DFT results

CsYSTe [R3m]
functional: DFT (PBEsol)
static relative permittivity: 13.7

ScP₂S₆ [R3], calculated at 600 K
functional: r2SCAN+rVV10
median speed of heat-carrying phonons along the lowest-κ direction: 1.8 km/s
median lifetime of phonons carrying heat along the worst-conducting direction: 9.3 ps

La₂Cu₂O₅ [Pbam]
functional: r2SCAN meta-GGA
total magnetic moment per atom: 0.00 μ_B/atom

Li2AcPuO6 [R-3]
functional: r2SCAN meta-GGA
valence-band separation Ev1 − Ev2 within the VBM spin channel: 0.00 eV

Pd₈Sn₂Bi [Immm]
functional: r2SCAN meta-GGA
product of resistivity and electron mean free path along the least favourable axis: 20.6 ×10⁻¹⁶ Ω m²

Sr2K3TlO4 [Cm]
functional: rVV10
ρ: 4.300 g/cc
mean distance to the closest neighbouring atom: 2.512 Å
lattice parameter along the a axis: 18.12 Å
b-axis length: 3.748 Å
cell length c: 6.424 Å
cell angle beta (conventional cell): 96.93 °

Ca₂Ni₃Al₉ [Cmcm]
functional: r2SCAN meta-GGA
unscreened free-carrier plasma energy ħω_p: 3.10 eV
lowest unscreened intraband plasma energy over electric-field directions: 2.32 eV
lowest plasmon frequency: 15.61 eV
solar absorptance of an opaque sample: 44 %
T_vis of a 10 nm film: 12 %
bandwidth of hyperbolic dispersion: 0.00 eV

BiCsSe₂ [R3̄m]
functional: DFT (PBEsol)
GH: 19.15 GPa
VRH Young's modulus: 48.56 GPa
single-crystal elastic constant C11: 59.99 GPa
single-crystal elastic constant C12: 16.59 GPa
single-crystal elastic constant C13: 24.59 GPa

(011̄2)-oriented Ba₃Rh₂RuO₉ surface [R3m], BaO-terminated, with Rh beneath
functional: r2SCAN meta-GGA
work function: 3.12 eV

ZrWS₂Te₂ [P3m1]
functional: vdW-DF2
calculated band gap: 0.00 eV

IrSi/InGaAs₂(110) interface
functional: r2SCAN with HSE06 band edges
remark: this method failed a lab check: a barrier's change between two contacts on one III–V crystal; this method failed a lab check: a barrier's change between two nitrides or other such compounds on Si or Ge
n-type barrier height: -0.23 eV
p-type barrier height: 0.75 eV

Ta₃W₃Ti₂ [Immm]
functional: DFT (PBEsol)
electronic density of states near the Fermi level (within about 0.2 eV): 1.081 states/eV per atom

Zn₃AsI₂Cl [Pm]
functional: r2SCAN+rVV10
mean Zn Bader volume: 16.2 Å3
mean As Bader volume: 31.0 Å3
mean I Bader volume: 42.8 Å3
mean Cl Bader volume: 31.9 Å3

C40 CrSi₂ [P6₂22], point defect Hᵢ
functional: r2SCAN with HSE06 band edges
number of unpaired electrons in the +1 charge state: 0.00
number of unpaired electrons in the 0 charge state: 1

RhSn₄S₈ [R3̄m]
functional: r2SCAN meta-GGA
rhodium 4d density of states at the Fermi energy per eV per rhodium atom: 1.00
tin 5s density of states at the Fermi energy per eV per tin atom: 0.080
tin 5p density of states at the Fermi energy per eV per tin atom: 0.14
sulfur 3p density of states at the Fermi energy per eV per sulfur atom: 0.12

amorphous HfAlYOxNy (Hf:Al:Y = 56:24:20, O:N = 83:17)
functional: r2SCAN+rVV10
remark: a learned potential made the glass
electronic dielectric constant εel: 4.39
ε_static: 19.1

ScPdSi₂ [Cmcm]
functional: r2SCAN meta-GGA
electric field gradient Vzz at Sc: 2.14 ×10²¹ V/m²
EFG asymmetry parameter η at the Sc site: 0.14
magnitude of CQ(Sc): 11.4 MHz
max. NQR freq. (Sc): 2.43 MHz
electric field gradient Vzz at Pd: -5.65 ×10²¹ V/m²
EFG asymmetry parameter η at the Pd site: 0.05

BaRh₆Ge₃Si [P6̄m2]
functional: r2SCAN meta-GGA
magnitude of CQ(Ge): 39.1 MHz
max. NQR freq. (Ge): 6.51 MHz
electric field gradient Vzz at Si: 0.69 ×10²¹ V/m²
EFG asymmetry parameter η at the Si site: 0.00

Sr2SbSnAs [P21/m]
functional: r2SCAN meta-GGA
lowest zone-centre optic mode frequency (negative when imaginary): 43.87 cm-1
average lattice thermal conductivity at 300 K: 1.702 W/(m K)
average κL at 300 K (isotopically pure): 1.707 W/(m K)

Ti₄V₂Ga₃ [C2/m]
functional: r2SCAN meta-GGA
electric field gradient Vzz at V: 0.91 ×10²¹ V/m²
EFG asymmetry parameter η at the V site: 0.92
magnitude of CQ(V): 1.14 MHz
max. NQR freq. (V): 0.222 MHz

Mg₂CdSeS₂ [Cmc2₁], point defect N_S
functional: r2SCAN+rVV10 with HSE06 band edges
emission linewidth at 300 K for electron capture by the 0 charge state: 0.41 eV

SrNi₂Cu₃ [P6/mmm], using the SrNi₂Zn₃ cell parameters
functional: DFT-LDA
total magnetic moment per atom: 0.00 μ_B/atom

KInBrCl [P4mm]
functional: r2SCAN+rVV10
hull distance: 56 meV atom⁻¹
E_coh: 3.06 eV/atom
ρ: 3.38 g/cc

Nb₅Au₄Si₄ [I4/m]
functional: r2SCAN meta-GGA
interband ε2 at 0.5 eV: 46
interband ε2 at 0.75 eV: 44
interband ε2 at 1 eV: 36
interband ε2 at 1.25 eV: 32
interband ε2 at 1.5 eV: 28
interband ε2 at 2 eV: 20

MgIn₁₂Bi₃ [P4/mmm]
functional: r2SCAN meta-GGA
total DOS at the Fermi energy calculated with SOC: 0.46 per eV per atom

YInSc₂B₂N₆ [Cm]
functional: HSE06 hybrid DFT
calculated lowest direct band-gap energy E_dir: 1.650 eV

Ti2VMo [F-43m]
functional: r2SCAN+SOC
orbital moment μL of V for spins parallel to the a axis: -0.024 Bohr magnetons
orbital moment μL of Mo for spins parallel to the a axis: -0.004 Bohr magnetons

BiCrCl6 [C2], on the lattice of BiCrBr6
functional: optB88-vdW+U
total magnetic moment per atom: 0.38 μ_B/atom

Ba₂RhIn₂ [C2/m]
functional: r2SCAN meta-GGA
product of resistivity and electron mean free path along the least favourable axis: 47.3 ×10⁻¹⁶ Ω m²

La₂CuZn₄Al₃ [P4̄m2], point defect Cu_Al× (5-fold site), supercell size: 30 atoms
functional: vdW-DF2
electronic density of states near the Fermi level (within about 0.4 eV): 0.545 states/eV per atom

C₁₂H₁₆AuNS [P1̄]
functional: r2SCAN+rVV10
band gap pressure coefficient: -80.7 meV/GPa
calculated change in band gap per unit volumetric strain: 0.86 eV
calculated direct-gap volume deformation potential aV: 0.74 eV
modulus of hydrostatic compression: 10.7 GPa

C₈H₅N₄NaO₄ [P1̄]
functional: r2SCAN+rVV10
hull distance: 246 meV atom⁻¹
E_coh: 5.19 eV/atom
ρ: 1.65 g/cc